- La₆GaSb₂ (P6̄2m): r²SCAN+rVV10 lanthanum 5d density of states at the Fermi energy per eV per lanthanum atom 0.61, lanthanum 4f density of states at the Fermi energy per eV per lanthanum atom 0.057, gallium 4s density of states at the Fermi energy per eV per gallium atom 0.010, gallium 4p density of states at the Fermi energy per eV per gallium atom 0.16, antimony 5s density of states at the Fermi energy per eV per antimony atom 0.008, antimony 5p density of states at the Fermi energy per eV per antimony atom 0.071
- La₂Pd₃SnGe₄ (P4̄m2): r2SCAN germanium 4p density of states at the Fermi energy per eV per germanium atom 0.23
- Ti₄InC₃ (P6₃/mmc): r2SCAN titanium 3d density of states at the Fermi energy per eV per titanium atom 0.44, indium 5s density of states at the Fermi energy per eV per indium atom 0.032, indium 5p density of states at the Fermi energy per eV per indium atom 0.14, carbon 2p density of states at the Fermi energy per eV per carbon atom 0.031
- Cu₂GaTe₃ (Cc): r²SCAN+rVV10 copper 3d density of states at the Fermi energy per eV per copper atom 0.33, gallium 4s density of states at the Fermi energy per eV per gallium atom 0.013, gallium 4p density of states at the Fermi energy per eV per gallium atom 0.059, tellurium 5s density of states at the Fermi energy per eV per tellurium atom 0.010, tellurium 5p density of states at the Fermi energy per eV per tellurium atom 0.51
- Na₃CrZr₂S₆ (C2/m): r2SCAN chromium 3d density of states at the Fermi energy per eV per chromium atom 0.22, zirconium 4d density of states at the Fermi energy per eV per zirconium atom 1.17, sulfur 3p density of states at the Fermi energy per eV per sulfur atom 0.076
- La₄Rh₈P₉ (Cmcm): r2SCAN lanthanum 5d density of states at the Fermi energy per eV per lanthanum atom 0.33, lanthanum 4f density of states at the Fermi energy per eV per lanthanum atom 0.081, rhodium 4d density of states at the Fermi energy per eV per rhodium atom 0.47, phosphorus 3p density of states at the Fermi energy per eV per phosphorus atom 0.24
- Ti₃CP (Cmcm): r2SCAN titanium 3d density of states at the Fermi energy per eV per titanium atom 0.67, carbon 2p density of states at the Fermi energy per eV per carbon atom 0.057, phosphorus 3p density of states at the Fermi energy per eV per phosphorus atom 0.046
- W2Si (I4/mcm): r2SCAN tungsten 5d density of states at the Fermi energy per eV per tungsten atom 0.72, silicon 3p density of states at the Fermi energy per eV per silicon atom 0.078
- Ni₂RuIr (Cm): r2SCAN nickel 3d density of states at the Fermi energy per eV per nickel atom 0.90, ruthenium 4d density of states at the Fermi energy per eV per ruthenium atom 1.04, iridium 5d density of states at the Fermi energy per eV per iridium atom 0.74
- YbTe₃O₈ (P1̄): r2SCAN ytterbium 5d density of states at the Fermi energy per eV per ytterbium atom 0.024, ytterbium 4f density of states at the Fermi energy per eV per ytterbium atom 4.59, tellurium 5s density of states at the Fermi energy per eV per tellurium atom 0.072, tellurium 5p density of states at the Fermi energy per eV per tellurium atom 0.025, oxygen 2p density of states at the Fermi energy per eV per oxygen atom 0.063
- Ga₇Al₂ (P3̄1m): r2SCAN gallium 4s density of states at the Fermi energy per eV per gallium atom 0.12, gallium 4p density of states at the Fermi energy per eV per gallium atom 0.23, aluminum 3p density of states at the Fermi energy per eV per aluminum atom 0.22
- BaLaS₂ (P6₃/mmc): r²SCAN+rVV10 barium 5d density of states at the Fermi energy per eV per barium atom 0.59, lanthanum 5d density of states at the Fermi energy per eV per lanthanum atom 0.91, lanthanum 4f density of states at the Fermi energy per eV per lanthanum atom 0.14, sulfur 3p density of states at the Fermi energy per eV per sulfur atom 0.056
- Ni₆AlAs (P4/mmm): r2SCAN nickel 3d density of states at the Fermi energy per eV per nickel atom 0.72, aluminum 3p density of states at the Fermi energy per eV per aluminum atom 0.050, arsenic 4s density of states at the Fermi energy per eV per arsenic atom 0.002, arsenic 4p density of states at the Fermi energy per eV per arsenic atom 0.13
- SrRh₆SiP₃ (P6̄m2): r2SCAN strontium 4d density of states at the Fermi energy per eV per strontium atom 0.20, rhodium 4d density of states at the Fermi energy per eV per rhodium atom 0.55, silicon 3p density of states at the Fermi energy per eV per silicon atom 0.13, phosphorus 3p density of states at the Fermi energy per eV per phosphorus atom 0.27
- Ni2IrZn8 (C2/m): r2SCAN nickel 3d density of states at the Fermi energy per eV per nickel atom 0.37, iridium 5d density of states at the Fermi energy per eV per iridium atom 0.42, zinc 3d density of states at the Fermi energy per eV per zinc atom 0.007
- MgNiAs (P4/nmm): r2SCAN nickel 3d density of states at the Fermi energy per eV per nickel atom 0.88, arsenic 4s density of states at the Fermi energy per eV per arsenic atom 0.023, arsenic 4p density of states at the Fermi energy per eV per arsenic atom 0.49